Computed values

Li₃Mo₂N₄ [Pmc2₁]
functional: r2SCAN
unit cell volume: 166.5 Å³
number of formula units Z: 2